Computed values

With r²SCAN+rVV10, we obtain for C7H9AgF4O4S2 in P-1 a hole mass 7° off the bc-plane normal of 2.0 mₑ and a hole mass mh at 2° off the b-axis of 4.7 mₑ.
Calculations on Ga2AlN2P in Imm2 (+1.5% biaxial strain in the (100) plane, other dimensions held) with DFT-HSE06 yield a mean nearest-neighbor separation of 2.010 Å, a minimum first-shell distance around Ga of 1.987 Å and a largest Ga–ligand distance in the first coordination shell of 2.036 Å.
Calculations on Mg2MnN2 in #12 with DFT-r2SCAN yield a single-axis rms displacement u_rms (Mg, 298 K) of 0.075 Å, a single-axis rms displacement u_rms (Mn, 298 K) of 0.074 Å and a single-axis rms displacement u_rms (N, 298 K) of 0.072 Å.
With DFT (LDA), we obtain for HfTaS3Te in P3m1 a theoretical energy band gap of 0.0 eV.
Calculations on Ti4TaNb2C2N5 in #166 with DFT-r2SCAN yield a compression modulus of 304 GPa.
With r²SCAN+U+rVV10, we obtain for KNa2MnCl6 in P1 a Mn–Cl nearest-neighbor distance of 2.32 Å, a Na–Cl nearest-neighbor distance of 2.63 Å and a K–Cl nearest-neighbor distance of 2.93 Å.
Calculations on CoNiSi2 in #11 (SL with (m, n) = (4, 4)) with DFT-PBEsol yield a V/N of 11 Å³ per atom.
Calculations on perovskite Ti3AlC(100) covered by bcc Cr(100) with r²SCAN+rVV10 yield a separation work of 4.75 J m⁻², a shortest interfacial contact distance of 2.00 Å and a contact potential difference Φ(Cr) − Φ(Ti3AlC) of -0.53 eV.
Calculations on SrRhGa3 in #107 with DFT-HSE06 yield a V/N of 20 Å³ per atom.
Calculations on Ti4NbTe8 in #12 with DFT-HSE06 yield a theoretical energy band gap of 0.0 eV.
Calculations on Zr3NbN in #221 (partner: Mg(0001)) with DFT-r2SCAN yield a W_adh with Mg(0001) (DFT, r²SCAN) of 2.09 J m⁻² and a r2SCAN wetting ratio with Mg(0001) of 1.71.
Calculations on Ac4Ni4PtHf4Sn3Sb2F10 in P3m1 with DFT-HSE06 yield a ΔEf of -2.5 eV atom⁻¹.
With r²SCAN+rVV10, we obtain for YTOS (Y2Ti2O5S2) in #139 a dn_avg/dP of -0.44 10⁻³ per GPa, a maximum stress-optic coefficient of 3.52 per TPa, a maximum acousto-optical figure of merit n⁶p²/(ρv³) for longitudinal sound waves of 0.32 10⁻¹⁵ s³/kg and a maximum n⁷p²/(ρv) for Brillouin scattering of 51.0 10⁻⁹ m² s/kg.
Calculations on Sr9Cu2Zn4O14 in C2/m with DFT-HSE06 yield a theoretical energy band gap of 3.6 eV.
Calculations on Tl5Te2Br in #140 with r²SCAN+rVV10 shifted to the HSE06 gap yield a n(E ⊥ c) at 589 nm of 4.88 and a c-axis refractive index at 589 nm of 4.85.
Calculations on conduction-band electrons in Zr3Pt4Sb4 in #121 with HSE06 + spin-orbit coupling yield a Seebeck coefficient at 300 K and a carrier concentration of 1e+18 cm⁻³ of -448 μV K⁻¹, a Seebeck coefficient at 300 K and a carrier concentration of 1e+19 cm⁻³ of -257 μV K⁻¹, a Seebeck coefficient at 300 K and a carrier concentration of 1e+20 cm⁻³ of -122 μV K⁻¹ and a Seebeck coefficient at 300 K and a carrier concentration of 1e+21 cm⁻³ of -58 μV K⁻¹.
Calculations on a dilute Si impurity in YPd5Al2 in #139 with DFT-r2SCAN (remark: it replaces Al) yield an enthalpy of solution at saturation of 0.39 eV and a ΔV on adding the solute of -1.0 Å³ per solute atom.
With r²SCAN+rVV10, we obtain for In4Se5 in #57 a ΔEf of -0.6 eV atom⁻¹.
With r²SCAN+rVV10, we obtain for SnSbAs in #129 a net magnetization of 0.0 μB per atom.
Calculations on R-3 CaPtF6(11-20) on Fm-3m CsF(100) with r²SCAN+rVV10 yield a separation work of 0.426 J m⁻², a shortest interfacial contact distance of 2.09 Å and a dipole-induced potential shift at the interface of 1.19 eV.
Calculations on La8IrRuZn6 in #65 (P = 2 GPa) with DFT-r2SCAN yield a largest Ru–ligand distance in the first coordination shell of 3.130 Å and a relative volume variation of -3.100 %.
With DFT-r2SCAN, we obtain for Ag3(AsF6)F6 in #2 a V/N of 14 Å³ per atom.
Calculations on BaCuSbSe3 in P21/m with r²SCAN+rVV10 yield a single-crystal elastic constant C46 of -0.5 GPa.
Calculations on ZrSi2 in Pnma with DFT-r2SCAN yield an electron-phonon coupling strength of 0.16, a relative contribution of the three lowest phonon branches to λ of 17 %, a Tc of 0.00 K, a superconducting critical temperature Tc (anisotropic calculation) of 0.00 K, an electronic heat capacity coefficient renormalised by electron-phonon coupling of 1.0 mJ/(K² mol of formula units) and a N(EF) for both spins of 0.13 per eV per atom.
With DFT-r2SCAN, we obtain for Ba5AgAu4 in P4/mmm a V/N of 32 Å³ per atom.
With HSE06 with r²SCAN's spin-orbit shift, we obtain for the 2D heterostructure PtSSe/WSi2N4 a theoretical band gap of WSi2N4 of 2.730 eV and a theoretical band gap of PtSSe of 2.111 eV.
Calculations on AgTlMnTe2 in F222 (at 0.5 GPa) with DFT-HSE06 yield a V/N of 29 Å³ per atom.
Calculations on K2LiGaAs2 in #64 with DFT-r2SCAN yield an average atomic basin volume of potassium from Bader analysis of 22.8 Å3, an average atomic basin volume of lithium from Bader analysis of 3.8 Å3, an average atomic basin volume of gallium from Bader analysis of 17.1 Å3 and an average atomic basin volume of arsenic from Bader analysis of 40.9 Å3.
With DFT-r2SCAN, we obtain for PdTi3S6 in #163 a product of resistivity and electron mean free path along the least favourable axis of 53.7 ×10⁻¹⁶ Ω m².
Calculations on Cs2LaInBr6 in #14 with r²SCAN+rVV10 yield a formation energy relative to the convex hull of 47 meV atom⁻¹, a cohesive energy Ec of 3.61 eV atom⁻¹ and a volumetric mass density of 4.09 g/cc.
Calculations on Po substituting for S in Mg2OS in Pmmn (1 in 8) with PBEsol+D3(BJ) (remark: doubtful: it includes the strain energy of another functional's geometry) yield a substitution energy of 3.2 eV.
With DFT-r2SCAN, we obtain for Li2TiIr2ZnGa2 in #115 a V/N of 14 Å³ per atom.